DFT results

When Zn(IO3)(OH) in Cc is calculated with r²SCAN+rVV10 shifted to the HSE06 gap, the n(589 nm) at 12° from c is 1.85, the refractive index n_b at 589 nm is 1.90 and the refractive index at 589 nm for light polarized at 19° to a is 1.96. When interstitial N in ThNBr in P4/nmm is calculated with r²SCAN+rVV10 with HSE06 band edges (remark: further charges may be stable), the (+/−) thermodynamic transition level above the valence band edge is 1.40 eV, the (+/−) thermodynamic transition level below the conduction band edge is 2.23 eV, the (−/3−) thermodynamic transition level above the valence band edge is 3.31 eV and the (−/3−) thermodynamic transition level below the conduction band edge is 0.31 eV. We ran r²SCAN on monoclinic Sr₃Au₂Ge₂ in C2/m, No. 12 and found that its V_zz(Ge) is 6.81 ×10²¹ V/m², its size of the Ge NMR quadrupolar coupling C_Q is 32.3 MHz and its highest Ge NQR frequency is 5.37 MHz. We ran r²SCAN shifted to the HSE06 gap on monoclinic BaAgF₄ in C2/c, No. 15 and found that its direct absorption edge (α = 1 μm⁻¹) is 3.72 eV, its calculated onset–gap separation (E_onset − E_gap) is 0.89 eV, its direct absorption edge (α = 10 μm⁻¹) is 3.80 eV, its 589 nm absorption coefficient due to k-conserving transitions is 0.00 per μm and its limiting efficiency of a 0.5-micrometre-thick solar cell based on the direct absorption spectrum is 0.3 %. When ordered Hf₀.₅Zr₀.₅O₂ in P1̄, No. 2 is calculated with r²SCAN, the Δa/a_0 in percent at a ΔV/V_0 of 1% is 0.42, the percentage b-axis strain at 1% volumetric strain is 0.06 and the Δc/c (%) per 1% ΔV/V is 0.56. We ran GGA-PBEsol on hexagonal Ti₂MoC₂Si in P6̄m2, No. 187 and found that its lowest ω_opt(Γ) (< 0 if imaginary) is 83.53 cm⁻¹, its phonon-limited in-plane resistivity ρ_ab at 300 K is 41.07 micro-ohm cm, its ρ_ph(300 K) along c is 83.56 micro-ohm cm, its electron-phonon coupling parameter is 0.922 and its electron MFP at 300 K is 3.722 nm. We ran r²SCAN on CsHg2F8 in Immm and found that its density of states at the Fermi level with spin-orbit coupling is 0.21 per eV per atom. When La3Ni2Ga in P21/c is calculated with r²SCAN, the ρλ product along the least favorable axis is 40.1 ×10⁻¹⁶ Ω m². When triclinic Ti₇Te₁₂ in P1̄, No. 2 is calculated with r²SCAN+rVV10, the E_form is -0.83 eV atom⁻¹. We ran HSE on orthorhombic LiCdInI₄ in Pnma, No. 62 and found that its calculated E_g is 2.68 eV. When rhombohedral YZrP₂ in R3̄m, No. 166 is calculated with r²SCAN (remark: metallic, and in good metals electrons carry most of the heat), the electronic thermal conductivity κ_e at 300 K estimated using the Wiedemann-Franz law is 34 W m-1 K-1, the ratio of bulk to shear moduli (K/G) is 1.54, the speed of sound (longitudinal) is 6.61 km/s, the speed of sound (transverse waves) is 3.90 km/s, the average sound velocity is 4.32 km/s, the characteristic Debye temperature Θ is 471 K and the minimum phonon thermal conductivity is 1.1 W m-1 K-1. We ran r²SCAN on tetragonal ZrTi₂Ga₄ in I4/mmm, No. 139 and found that its plasma frequency ω_p is 3.89 eV, its √⟨v_F²⟩ is 3.96 ×10⁵ m/s, its ρ_0λ product is 13.5 ×10⁻¹⁶ Ω m², its ħω_p,min is 3.22 eV, its max. plasma freq. is 4.96 eV and its ρλ along the most favorable axis is 8.88 ×10⁻¹⁶ Ω m².